Simulation summary

DyRb4S8U3 (#166) by r²SCAN+rVV10 → energy above hull 0.0 meV/atom, states at Fermi level 0.08 per eV per atom, unenhanced Sommerfeld coefficient 3.0 mJ/(mol K²), density 5.47 g/cm³, net moment without 4f moments 9 μB per formula unit
C0.61H0.39 glass (1.629 g/cm3) by r²SCAN+rVV10 (remark: a learned potential made the glass) → vibrational entropy at 300 K 0.743 k_B per atom, zero-point energy 220 meV/atom
AgCu2O4 (#74), biaxial ε_∥ = -1.5%, (010) plane by PBEsol+DMFT → electronic heat capacity coefficient γ 11.907 mJ/(mol K²)
AgCoCuRu (#25) by PBEsol+DMFT → electronic heat capacity coefficient γ 52.24 mJ/(mol K²)
SrIrGe (P-6m2) by r2SCAN → energy above hull 62 meV/atom, cohesive energy 4.88 eV/atom, states at Fermi level 0.62 per eV per atom, unenhanced Sommerfeld coefficient 4.38 mJ/(mol K²), density 8.22 g/cm³, formation energy with spin-orbit coupling -0.603 eV/atom
BaH6O6Sn (#14) by r2SCAN → isochoric heat capacity (50 K) 39 J/(mol K), isochoric heat capacity (100 K) 88 J/(mol K), isochoric heat capacity (200 K) 158 J/(mol K), isochoric heat capacity (298 K) 202 J/(mol K), isochoric heat capacity (600 K) 263 J/(mol K), isochoric heat capacity (1000 K) 293 J/(mol K)
BaGe2IrSn (#107) by r2SCAN → energy above hull 25 meV/atom, cohesive energy 4.58 eV/atom, states at Fermi level 0.33 per eV per atom, unenhanced Sommerfeld coefficient 3.85 mJ/(mol K²), density 8.56 g/cm³, formation energy with spin-orbit coupling -0.541 eV/atom
BiLa4OSn (#63) by r²SCAN+rVV10 → energy above hull 37 meV/atom, cohesive energy 5.27 eV/atom, states at Fermi level 0.57 per eV per atom, unenhanced Sommerfeld coefficient 9.38 mJ/(mol K²), density 7.19 g/cm³, formation energy with spin-orbit coupling -1.578 eV/atom
D022 Al3V by PBEsol+DMFT → electronic heat capacity coefficient γ 3.156 mJ/(mol K²)
CmAg5 (F-43m) by r2SCAN → energy above hull 12 meV/atom, cohesive energy 3.15 eV/atom, states at Fermi level 0.53 per eV per atom, unenhanced Sommerfeld coefficient 1.49 ×10⁻⁴ k_B/K per atom, density 10.98 g/cm³, net moment 7.41 μB per formula unit
LaAg3Sb2 (P-3m1) by PET-MAD, harmonic, on a structure that the potential relaxed and DFT didn't → ratio of the lowest phonon gap's upper edge to its lower (1 if there is no gap) by a learned potential 1.06, zero-point energy by a learned potential 16.0 meV per atom, vibrational entropy at 298 K by a learned potential 304.8 J/(mol K)
AlCuS4Sn (#74) by r2SCAN → vibrational entropy (50 K) 14.7 J/(mol K), vibrational entropy (100 K) 52.5 J/(mol K), vibrational entropy (200 K) 129.5 J/(mol K), vibrational entropy (298 K) 187.6 J/(mol K), vibrational entropy (600 K) 302.4 J/(mol K), vibrational entropy (1000 K) 389.9 J/(mol K)
NbSe4Te2V2 (#156), with the lattice vectors of NbMo2Se4Te2 by PBEsol+DMFT → electronic heat capacity coefficient γ 45.765 mJ/(mol K²)
Rh5TaTi4 (#123) by r2SCAN → energy above hull 36 meV/atom, cohesive energy 6.13 eV/atom, states at Fermi level 0.69 per eV per atom, unenhanced Sommerfeld coefficient 16.4 mJ/(mol K²), density 9.88 g/cm³, formation energy with spin-orbit coupling -0.738 eV/atom
Ba2Cu4GeSb3 (#115) by r2SCAN → energy above hull 24 meV/atom, cohesive energy 3.62 eV/atom, states at Fermi level 0.33 per eV per atom, unenhanced Sommerfeld coefficient 7.8 mJ/(mol K²), density 7.08 g/cm³, formation energy with spin-orbit coupling -0.503 eV/atom
CGe3SnV3 (#156), with the lattice vectors of SnSi3CGe3 by PBEsol+DMFT → electronic heat capacity coefficient γ 59.144 mJ/(mol K²)
Mg3O5Se (#2) by PET-MAD, harmonic, at constant volume, on a structure that the potential relaxed and DFT didn't → harmonic heat capacity at 298 K by a learned potential 168.3 J/(mol K)
Ge3InPd4Y2 (#115) by r2SCAN → energy above hull 57 meV/atom, cohesive energy 4.66 eV/atom, states at Fermi level 0.49 per eV per atom, unenhanced Sommerfeld coefficient 11.5 mJ/(mol K²), density 8.19 g/cm³
AsFe2Ni8 (#12) by r2SCAN → energy above hull 82 meV/atom, cohesive energy 4.57 eV/atom, states at Fermi level 0.74 per eV per atom, unenhanced Sommerfeld coefficient 19.2 mJ/(mol K²), density 8.94 g/cm³
Al3Cu2Mn2 (#65) by r2SCAN → energy above hull 53 meV/atom, cohesive energy 3.81 eV/atom, states at Fermi level 0.34 per eV per atom, unenhanced Sommerfeld coefficient 5.67 mJ/(mol K²), density 5.58 g/cm³
As3CaRh4Sr2 (#115) by r2SCAN → energy above hull 87 meV/atom, cohesive energy 4.43 eV/atom, states at Fermi level 0.40 per eV per atom, unenhanced Sommerfeld coefficient 9.4 mJ/(mol K²), density 7.23 g/cm³
C3Hf2Sc2 (#12) by r2SCAN → energy above hull 34 meV/atom, cohesive energy 7.07 eV/atom, states at Fermi level 0.44 per eV per atom, unenhanced Sommerfeld coefficient 7.28 mJ/(mol K²), density 7.86 g/cm³, formation energy with spin-orbit coupling -0.834 eV/atom
Ge2W (#139) by r2SCAN → isochoric heat capacity (50 K) 16.2 J/(mol K), isochoric heat capacity (100 K) 45.6 J/(mol K), isochoric heat capacity (200 K) 65.1 J/(mol K), isochoric heat capacity (298 K) 70.2 J/(mol K), isochoric heat capacity (600 K) 73.8 J/(mol K), isochoric heat capacity (1000 K) 74.4 J/(mol K)
Ca8CoPt (#225) by PBEsol+DMFT → electronic heat capacity coefficient γ 20.57 mJ/(mol K²)
Hf5MnRh4 (P4/mmm) by PBEsol+DMFT → electronic heat capacity coefficient γ 19.40 mJ/(mol K²)
Ag4AuF (#123) by r2SCAN → energy above hull 28 meV/atom, cohesive energy 3.06 eV/atom, states at Fermi level 0.20 per eV per atom, unenhanced Sommerfeld coefficient 2.88 mJ/(mol K²), density 11.24 g/cm³, formation energy with spin-orbit coupling -0.426 eV/atom
IrNi2Y3 (#123) by PBEsol+DMFT → electronic heat capacity coefficient γ 10.152 mJ/(mol K²)
DyGe2Ru2 (#139) by r2SCAN → vibrational entropy (50 K) 18.5 J/(mol K), vibrational entropy (100 K) 57.5 J/(mol K), vibrational entropy (200 K) 122.5 J/(mol K), vibrational entropy (298 K) 167.5 J/(mol K), vibrational entropy (600 K) 251.5 J/(mol K), vibrational entropy (1000 K) 314.5 J/(mol K)
Ni3S (#63), biaxial ε_∥ = +1.5%, (001) plane by PBEsol+DMFT → electronic heat capacity coefficient γ 14.632 mJ/(mol K²)
Ni2PtBi6 (P-31m) by r²SCAN+rVV10 → energy above hull 25 meV/atom, cohesive energy 3.54 eV/atom, states at Fermi level 0.42 per eV per atom, unenhanced Sommerfeld coefficient 9.00 mJ/(mol K²), density 11.75 g/cm³, formation energy with spin-orbit coupling -0.018 eV/atom
Al4Ca3Si6 (#164) by r2SCAN → energy above hull 17 meV/atom, cohesive energy 4.10 eV/atom, states at Fermi level 0.12 per eV per atom, unenhanced Sommerfeld coefficient 3.6 mJ/(mol K²), density 2.41 g/cm³
O7Rh2Sc2 (#227) by r2SCAN → energy above hull 71 meV/atom, cohesive energy 5.73 eV/atom, states at Fermi level 0.25 per eV per atom, unenhanced Sommerfeld coefficient 6.6 mJ/(mol K²), density 5.75 g/cm³